compound & functional & remark & result \\
\hline
V(110) on TiO2(110) (rutile structure) & r²SCAN+rVV10 with HSE06 band edges & - & electron barrier 0.34 eV \\
NbCrN on AlAs(001) & r²SCAN with HSE06 band edges & this method failed its lab check & electron barrier 0.89 eV; hole barrier 1.10 eV \\
ScZn/AlN (10-10) metal-semiconductor junction & r²SCAN with HSE06 band edges & this method failed its lab check & electron barrier 2.42 eV; hole barrier 3.19 eV \\
TiSi₂ (010) (Cmcm) contact to cubic BP (110) & r²SCAN+rVV10 with HSE06 band edges & this method failed a lab check: a barrier's change between two metals on one substrate & electron barrier 1.34 eV; hole barrier 0.61 eV \\
δ-NbN (100) contact to zinc-blende AlSb (100) & r²SCAN+rVV10 with HSE06 band edges & this method failed a lab check: a barrier's change between two metals on one substrate & electron barrier 1.07 eV; hole barrier 0.48 eV \\
NiAl(110) on ZrO2(210) (polar orthorhombic hafnia structure) & r²SCAN+rVV10 with HSE06 band edges & - & electron barrier 1.82 eV \\
RhGa/6H-SiC (0001) metal-semiconductor junction & r²SCAN with HSE06 band edges & this method failed its lab check & electron barrier 1.45 eV; hole barrier 1.45 eV \\
Sc/InGaP₂ (001) metal-semiconductor junction & r²SCAN with HSE06 band edges & this method failed a lab check: a barrier's change between two contacts on one III–V crystal; this method failed a lab check: a barrier's change between two nitrides or other such compounds on Si or Ge & electron barrier 0.605 eV; hole barrier 1.13 eV \\